First-principles data

| Compound | Symmetry | System | Functional | Result | experiment |
|---|---|---|---|---|---|
| monoclinic ordered In0.25Ga0.75P | #6 | - | revPBE0 | theoretical direct band gap 2.580 eV | - |
| MgAl2Se4 | I-42m | at 300 K | r2SCAN+rVV10 | lattice thermal conductivity along the a axis within a single 100 nm grain 8.6 W/(m K); intragrain lattice thermal conductivity along b for a grain size of 100 nm 8.6 W/(m K); κ_L ∥ c (within one 100 nm grain) 3.2 W/(m K) | - |
| chalcopyrite copper aluminium diselenide | #122 | - | r2SCAN shifted to the HSE06 gap | RI (long-wavelength limit) 2.52; high-frequency dielectric constant ε_∞ 6.37; real part of the complex refractive index at 589 nm 2.71; long-wavelength birefringence 0.014; Δn(589 nm) 0.001; direct optical absorption onset E_onset at 1 μm⁻¹ 2.43 eV | refractive index = 2.6 (chalcopyrite), electronic permittivity = 6.3 (chalcopyrite, from refractive index squared) |
| wurtsalt ZrZnN2 | - | - | r²SCAN | maximum directional lattice thermal conductivity at room temperature from the Boltzmann transport equation with r2SCAN 8.31 W/(m K) | - |